First-principles data

Crystal & Space group & Case & Method & Remark & Result & experiment \\
\hline
BaKMnO4 & Pnma & - & r2SCAN+U & - & electron mass (along b) 1.4 m_e; electron mass (along c) 15 m_e; electron mass (along a) 24 m_e & - \\
VNiAs & Pnma & +1% uniaxial strain along [100] & PBEsol+DMFT & - & largest lasting moment of a d shell in the paramagnet 0.319 μB; largest instantaneous moment of a d shell 1.951 μB; mass enhancement of the quasiparticles 1.375 & - \\
Ir5PtW2 & Amm2 & - & r2SCAN & - & reflectance (450 nm) 59 %; reflectance (550 nm) 58 %; reflectance (633 nm) 55 %; reflectance (650 nm) 55 % & - \\
aluminium trichloride & R-3 & at 3 GPa & LDA & without LO-TO splitting & highest zone-center phonon 468 cm⁻¹ & - \\
GaNbO4 & I-4 & Hf substituting for Nb, 1 in 4 & r2SCAN & - & net spin moment of the cell 1 μB; largest spin moment on one atom 0.190 μB & - \\
Ba2In3PdPt4 & P-4m2 & - & r2SCAN & - & field gradient Vzz (Ba) -0.90 ×10²¹ V/m²; field gradient's asymmetry (Ba) 0.83; quadrupole coupling size (Ba) 5.16 MHz; highest NQR line (Ba) 2.86 MHz; field gradient's asymmetry (Pd) 0.00 & - \\
ordered Mg0.5Zn0.5S & Pna2_1 & +1% biaxial strain in the (001) plane, other dimensions held & r2SCAN & - & static dielectric constant 7.6 & - \\
BaPd2S4Sn & C2 & - & r2SCAN shifted to the HSE06 gap & - & refractive index at 589 nm (at 12° from a) 1.90; refractive index at 589 nm (at 29° from c) 3.03; refractive index at 589 nm (along b) 3.53 & - \\
Zn0.867Cr0.133Te & F-43m & chemically disordered alloy & r2SCAN+rVV10 & - & mean nearest neighbour distances (Zn–Te) 2.63 Å; mean nearest neighbour distances (Cr–Te) 2.69 Å & - \\
Pm-3m PdCu3(111) on Fd-3m C(111), fit 4 & - & - & r2SCAN+rVV10 & - & shortest distance across 2.02 Å & - \\
PtSbSi & Pbca & N replacing Sb (NSb) & r2SCAN with HSE06 band edges & further charges may be stable & unpaired electrons (charge -1) 1 & - \\
Br2I4K2Nb & I4/mmm & - & PBEsol+DMFT & - & largest lasting moment of a d shell in the paramagnet 0.990 μB; largest instantaneous moment of a d shell 1.729 μB & - \\
Ru3ZnAl4 & P4/mmm & - & r2SCAN & - & shear modulus 105 GPa; Young's modulus 264 GPa; Poisson ratio 0.26; density 7.32 g/cm³; hydrostatic bulk modulus 184 GPa; universal anisotropy index 0.17 & - \\
ordered NbTe1.5Se0.5 & P-6m2 & - & HSE06 & - & sizes of the largest moments within atomic spheres (Nb) 0.67 μB & - \\
TiCo3Ir2Al2 & P-4m2 & 193Ir Mössbauer spectrum & r2SCAN & - & isomer shift against Ir metal (Ir) 1.07 mm/s & - \\
Ag3Br8Ni & C2/m & - & r2SCAN+U+rVV10 & - & computed band gap 0.00 eV & - \\
Au5InMg4 & P4/mmm & - & r2SCAN & - & resistivity times mean free path along worst axis 12.8 ×10⁻¹⁶ Ω m² & - \\
plutonyl(VI) sulfate & P2_1/c & - & r2SCAN+U & - & site moments (Pu) 1.63 μB & - \\
C24H42Br2N2S2Si2 & P-1 & - & r2SCAN+rVV10 & - & energy above hull 180 meV/atom; cohesive energy 4.32 eV/atom; density 1.51 g/cm³ & - \\
MoN8Ti7(110) slab & Fm-3m & Ti4N4-terminated, with Ti3MoN4 beneath & r2SCAN & - & work function 3.17 eV & - \\
C6H4BrCu2N5 & Cc & - & r2SCAN+rVV10 & - & elastic constant (C44) 6.8 GPa; elastic constant (C55) 21.8 GPa; elastic constant (C66) 12.4 GPa; elastic constant (C15) -15.1 GPa; elastic constant (C25) 1.4 GPa; elastic constant (C35) -14.2 GPa & - \\
pentatitanium trisilicide (0001) [P6_3/mcm] deposited on carbon (111) [Fd-3m] & - & - & r2SCAN+rVV10 & - & shortest distance across 2.01 Å & - \\
P2Se4Zr5 & R-3m & - & HSE06 & - & computed band gap 0.00 eV & - \\
beta-iron(II) sulphate & - & - & PBE0 & - & spin moment of Fe 3.44 μB & FeSO4 (CrVO4 type, Cmcm): ordered moment 4.1 μB (for Fe) \\
In5Y4 & P6_3/mcm & - & r2SCAN & - & unscreened plasma energy of free electrons 2.71 eV; least unscreened plasma energy over polarisations 2.33 eV; lowest plasmon 12.42 eV; plasmonic quality −ε1/ε2 at 633 nm 0.38; sunlight absorbed by an opaque piece 36 %; daylight through a 10 nm film 25 % & - \\
Cl3INV & P-1 & at 300 K & r2SCAN+U+rVV10 & - & frequency below which heat is carried (50%) 31 cm-1; frequency below which heat is carried (90%) 79 cm-1 & - \\
AlFe7 & I4/mmm & - & MEAM (force field) & - & bulk modulus 160 GPa & - \\
Ni3Sn4 (001) [C2/m] deposited on SiC2N4 (110) [Pn-3m] & - & - & r2SCAN+rVV10 & - & shortest distance across 2.00 Å; interface dipole -1.10 eV & - \\
GeIrSe & P2_1 & Sb replacing Se (SbSe), site 2a at 0.15 0.75 0.62 & HSE06 & - & transition level above valence band (0/-1) 0.01 eV; transition level below conduction band (0/-1) 1.34 eV & - \\
Ca5Cl12Mg & C2/m & - & r2SCAN+rVV10 & - & energy above hull 35 meV/atom; cohesive energy 4.27 eV/atom; density 2.26 g/cm³ & - \\
Cd4ZnTe5 & R3m & interstitial H, in the growth that favours it most & r2SCAN+rVV10 with HSE06 band edges & - & formation energy with Fermi level at valence band top (charge +1) 1.14 eV; formation energy with Fermi level at valence band top (charge 0) 2.41 eV; formation energy with Fermi level at valence band top (charge -1) 2.93 eV & - \\
Y8AsP3Te3 & R-3m & - & r2SCAN+rVV10 & - & mean Bader basin volume (Y) 18.8 Å³; mean Bader basin volume (As) 33.0 Å³; mean Bader basin volume (P) 32.3 Å³; mean Bader basin volume (Te) 40.5 Å³ & - \\